At the r2SCAN level, YScV2O8 in I-4m2 shows a formation energy from the elements of -3.20 eV/atom.
According to r2SCAN, BaLa4In5 in P4/mmm has a bulk elastic modulus of 44 GPa.
At the r2SCAN level, Ca3InTe4 in Pm-3m shows a total magnetic moment per atom of 0.00 Bohr magnetons per atom.
At the HSE06 level, PaHTe in P-6m2 shows a calculated band-gap energy of 0.00 eV.